monoclinic CaBaGeO4 (P21/m) by r2SCAN -> conventional cell volume 225.4 Å³, number of formula units Z 2, volume per atom 16.10 Å³
Tb6OsPt (I222) by r2SCAN -> conventional cell volume (Z = 4) 843.8 Å³
trigonal MoW3C2Si2 (P3m1) by PET-OMat-S (machine-learned potential) -> conventional cell volume 103.4 Å³, number of formula units Z 1
Al3InO4Cl4 (Fmm2) by r2SCAN+D3(BJ) -> conventional cell volume 766.1 Å³, number of atoms in the cell 48, volume per atom 15.96 Å³
L1₂-ordered AgPt3 by r2SCAN -> conventional cell volume 62.44 Å³, number of formula units Z 1
orthorhombic SrRa3S4 (Cmmm) by PET-MAD-S 1.6 (machine-learned potential) -> conventional cell volume (Z = 2) 539.0 Å³, volume per atom 33.69 Å³
tetragonal InCsCl3 (I4/m) by LAK -> conventional cell volume (100 atoms) 3285 Å³
ZnSiN2 (R3m) by optB88-vdW -> conventional cell volume (hexagonal axes, 12 atoms) 129.8 Å³
Hg2ZnTe3 (Imm2) by r2SCAN+rVV10 -> conventional cell volume 387.8 Å³, number of formula units Z 2
trigonal Zn8S5Se3 (P3m1) by Stillinger-Weber (force field) -> conventional cell volume 335.4 Å³, number of formula units Z 1, volume per atom 20.96 Å³
cubic CoGe by PBE -> conventional cell volume 99.62 Å³, number of atoms in the cell 8
tetragonal Pt5ScP (P4/mmm) by PBEsol -> conventional cell volume 106.9 Å³, number of formula units Z 1
double perovskite NbGdBa2O6 (I4/m) by r2SCANh -> conventional cell volume 305.8 Å³, number of atoms in the cell 20
cubic Ni7Mg24PbO32 (Pm-3m) by r2SCAN+U -> conventional cell volume 612.5 Å³, number of atoms in the cell 64
WRh (Pmma) by r2SCAN+SOC -> conventional cell volume 58.50 Å³, number of formula units Z 2
NbWCo2 (P21/m) by r2SCAN -> conventional cell volume (Z = 14) 768.9 Å³, volume per atom 13.73 Å³
monoclinic Ni2Pt3Co (C2/m) by MACE-MPA-0 (machine-learned potential) -> conventional cell volume (12 atoms) 162.4 Å³, volume per atom 13.53 Å³
monoclinic BeK2O2 (P21/c) by r2SCAN -> conventional cell volume 317.6 Å³, number of atoms in the cell 20
orthorhombic InSc2Y3N6 (Pmm2) by SevenNet-l3i5 (machine-learned potential) -> conventional cell volume (12 atoms) 161.9 Å³
monoclinic SbSeS (C2/m) by revPBE+D3(BJ) -> conventional cell volume 564.2 Å³, number of formula units Z 8, volume per atom 23.51 Å³
rhombohedral ErSbTe3 (R3m) by r2SCAN+rVV10 -> conventional cell volume (hexagonal axes, 15 atoms) 494.7 Å³
tetragonal MnHf4 (I4/m) by PET-OMat-S (machine-learned potential) -> conventional cell volume 198.0 Å³, number of atoms in the cell 10
Sc3AlN4 (Cmmm) by r2SCAN -> conventional cell volume (16 atoms) 171.5 Å³, volume per atom 10.72 Å³
Cu3AsS3Se (Cm) by PBEsol -> conventional cell volume (16 atoms) 299.2 Å³, volume per atom 18.70 Å³